Q: What does HSEsol give for Cu12Sb4S13 tetrahedrite?
A: The volume of the unit cell (Z = 2) is 1076 Å³ and the volume per atom is 18.56 Å³.

Task: estimate the DFT-r2SCAN result for tetragonal SnAlAuSe4 [I-4].
Answer: volume of the unit cell 373.0 Å³, number of formula units Z 2 and volume per atom 26.65 Å³